DFT results

## V4Mn5Os (space group Cmmm)
DFT-PBEsol results
cell volume V (20 atoms): 234.3 Å³